{"formula": "trigonal AgAl2", "sg": "No. 156", "xc": "r2SCAN", "energy of formation [eV per atom]": 0.01}
{"formula": "monoclinic ScB3O6", "sg": "No. 5", "xc": "r2SCAN+rVV10", "energy of formation [eV per atom]": -2.90}
{"formula": "rhombohedral Ti3NbV8", "sg": "No. 160", "xc": "r2SCAN", "energy of formation [eV per atom]": 0.06}
{"formula": "tetragonal ordered CdTe0.5S0.5", "sg": "No. 115", "xc": "r2SCAN", "energy of formation [eV per atom]": -0.65}